DFT results

cubic magnesium zinc sulfide (MgZn3S4) (space group P-43m); r2SCAN meta-GGA; donor level depth E_C − E_D (hydrogenic model): 51.0 meV; donor Bohr radius: 17.7 Å; static dielectric constant for point-charge screening: 8.0